Computed values

r2SCAN+rVV10 run on face-centered cubic Pt(111)/hexagonal BaNiO3(10-10) finished: shortest distance across = 2.19 Å, interface dipole = 2.84 eV
r2SCAN + spin-orbit coupling run on Sc2(CN2)3 (C2/m), holes finished: Seebeck coefficient at 600 K (doping 1e+18 per cm³) = 672 μV/K, Seebeck coefficient at 600 K (doping 1e+19 per cm³) = 474 μV/K, Seebeck coefficient at 600 K (doping 1e+20 per cm³) = 278 μV/K, Seebeck coefficient at 600 K (doping 1e+21 per cm³) = 103 μV/K
r2SCAN run on Th2ZrB6C3 (No. 191) finished: quadrupole coupling size (Zr) = 2.78 MHz, highest NQR line (Zr) = 0.835 MHz, field gradient Vzz (B) = 0.98 ×10²¹ V/m², field gradient's asymmetry (B) = 0.65, quadrupole coupling size (B) = 0.958 MHz, highest NQR line (B) = 0.511 MHz
r2SCAN+rVV10 run on AgMg3Cl8 (No. 12) finished: field gradient Vzz (Ag) = -11.8 ×10²¹ V/m², field gradient's asymmetry (Ag) = 0.06